{"compound": "orthorhombic La₂CuGa₃", "space_group": "Pmm2, no. 25", "method": "DFT-r2SCAN", "energy above the convex hull [meV/atom]": 29, "cohesion energy [eV/atom]": 4.01, "total density of states (TDOS) at EF [per eV per atom]": 0.81, "unenhanced Sommerfeld coefficient γ [mJ/(mol K²)]": 11.40, "theoretical density [g/cm3]": 6.51}
{"compound": "Rb2BaPt2(CN)8", "space_group": "P4/mmm", "method": "DFT-r2SCAN", "phonon entropy at 50 K [J/(mol K)]": 103, "phonon entropy at 100 K [J/(mol K)]": 233, "phonon entropy at 200 K [J/(mol K)]": 430, "phonon entropy at 298 K [J/(mol K)]": 575, "phonon entropy at 600 K [J/(mol K)]": 869, "phonon entropy at 1000 K [J/(mol K)]": 1107}
{"compound": "La2Cu7Al3", "space_group": "P2/m", "method": "DFT-r2SCAN", "energy above the convex hull [meV/atom]": 0.0, "cohesion energy [eV/atom]": 4.16, "total density of states (TDOS) at EF [per eV per atom]": 0.45, "unenhanced Sommerfeld coefficient γ [mJ/(mol K²)]": 12.7, "theoretical density [g/cm3]": 6.73}
{"compound": "orthorhombic Ti₃CuGa₂", "space_group": "Cmmm, no. 65", "method": "DFT-r2SCAN", "energy above the convex hull [meV/atom]": 23, "cohesion energy [eV/atom]": 4.35, "total density of states (TDOS) at EF [per eV per atom]": 0.44, "unenhanced Sommerfeld coefficient γ [mJ/(mol K²)]": 6.24, "theoretical density [g/cm3]": 6.31}